crystal	space group	case	functional	low-frequency dielectric constant used as input to AMSET	effective polar-optical-phonon (POP) energy [meV]
thallium bismuth selenide (TlBiSe2)	No. 166	temperature: 600, bands: hse06, carriers: electrons, doping: 19	phonons at Γ and the response to a field (r²SCAN+rVV10)	84.9	17
CaMgS2	No. 166	-	phonons at Γ and the response to a field (r²SCAN+rVV10)	12.3	47
zinc selenide (ZnSe)	No. 180	-	phonons at Γ and the response to a field (r²SCAN+rVV10)	14.9	24
gallium antimonide (GaSb)	-	-	phonons at Γ and the response to a field (r²SCAN+rVV10)	16.3	29
HgAsP	No. 92	temperature: 600, bands: hse06, carriers: electrons, doping: 19	phonons at Γ and the response to a field (r²SCAN)	17.5	13
La3AgSnS7	P63	-	phonons at Γ and the response to a field (r²SCAN+rVV10)	15.8	31
CdBeSe2	No. 122	-	phonons at Γ and the response to a field (r²SCAN)	9.5	30